DFT results

PBEsol gives Ti₃Ru (No. 71) a volume per atom of 15.2 Å³/atom.